Computed values

Compound	Symmetry	Case	Theory	Remark	Formation energy per atom [eV atom⁻¹]
CoTeI	Pmmn, orthorhombic	two-dimensional structure, 1-layer	HSE06	doubtful: it includes the strain energy of another functional's geometry	-0.2